DFT results

Task: estimate the r2SCAN meta-GGA result for Sc12C5N (C2/m).
Answer: magnetic moment 0.49 μB per formula unit

Task: estimate the r2SCAN meta-GGA result for LiSbO3 (Pnna).
Answer: total spin moment per formula unit 0.00 μB